Calculations on LaEuAl₂O₆ (Imm2) with HSE06 yield a computed least direct gap of 2.34 eV.